## α-CaF2 (111)/A-Nd2O3 (0001)
r2SCAN+rVV10 results
work of separation: 1.54 J/m²
shortest distance across: 2.39 Å
interface dipole: 0.377 eV